Crystal & Symmetry & Functional & Total magnetic moment [μB/formula unit] \\
\hline
Ru₂ZrSi (ruthenium zirconium silicide) & Fm-3m & r²SCAN & 0.00 \\